Simulation summary

When orthorhombic EuMg₅ (space group Cmmm) is calculated with HSE12s (remark: not the ground state), the magnetic moment is 7.27 μB per formula unit.

We ran DFT-r2SCAN on orthorhombic Pt₂Co₅Cu (space group Cmmm) (remark: another spin order may be lower) and found that its net moment is 10.40 μB/formula unit.

When trigonal Fe₂AlSn (space group P-3m1) is calculated with DFT-r2SCAN (remark: the magnetic order is undecided), the net magnetic moment per f.u. is 4.83 Bohr magnetons.

We ran DFT-r2SCAN on tetragonal Pt₂NiGe (space group P4/mmm) and found that its total spin moment is 0.00 μB/formula unit.

When hexagonal MgCo₆Ga₆ (space group P6/mmm) is calculated with DFT-PBEsol (remark: another spin order may be lower), the total spin moment is 3.10 μB/formula unit.

We ran DFT-r2SCAN on Zr2PdSb3 (space group P-4m2) and found that its magnetic moment per formula unit is 0.00 μB.

When trigonal RbNaFe₂I₈ (space group P-3) is calculated with r²SCAN+U+rVV10, the magnetic moment is 0.00 μB per formula unit.

When tetragonal CuMnTe₂ (space group I-42d) is calculated with DFT-r2SCAN, the total magnetic moment is 4.0 μB/formula unit.